r2SCAN+rVV10 with HSE06 band edges run on Sn₃CdCs₂Se₈ (P2₁2₁2₁), Sn vacancy defect, position 4a, x/a = 0.24, y/b = 0.44, z/c = 0.32 (remark: further charges may be stable) finished: unpaired electrons (charge +2) = 0.00, unpaired electrons (charge +1) = 1, unpaired electrons (charge 0) = 0.00, unpaired electrons (charge -1) = 1, unpaired electrons (charge -2) = 0.00
DFT (r2SCAN) run on Sc2CuB6 (Pbam) finished: formation energy = -0.60 eV/atom
r2SCAN+rVV10 run on CaSiCl (R3̄m) finished: electron mass (in the ab plane) = 0.20 m_e, electron mass (along c) = 28 m_e
DFT (r2SCAN) run on AgCu₃Sr₂As₄ (P4̄m2) (remark: metallic, and in good metals electrons carry most of the heat) finished: bulk over shear modulus = 2.51, longitudinal sound speed = 4.29 km/s, transverse sound speed = 2.19 km/s, mean sound speed = 2.45 km/s, Debye temperature = 271 K, minimum lattice thermal conductivity = 0.67 W/(m K)
r2SCAN+rVV10 run on R-3c IrF3(01-12) on F-43m BeSe(110) finished: work of separation = 1.67 J/m², shortest distance across = 1.54 Å, interface dipole = 1.80 eV
r2SCAN shifted to the HSE06 gap run on Tm₂SmNa₃O₆ (C2/m) finished: refractive index at long wavelengths = 1.82, electronic permittivity = 3.30, refractive index at 589 nm = 1.84, birefringence at long wavelengths = 0.094, birefringence at 589 nm = 0.101, Abbe number = 41
hybrid DFT (HSE06) run on ordered Mg₀.₅Zn₀.₅Se (Pmn2₁) finished: lowest optical phonon at the zone centre (negative if imaginary) = 47.54 cm⁻¹
r2SCAN+U run on Nd2CoMnO6 (P21/c) finished: elastic constant (C46) = -0.6 GPa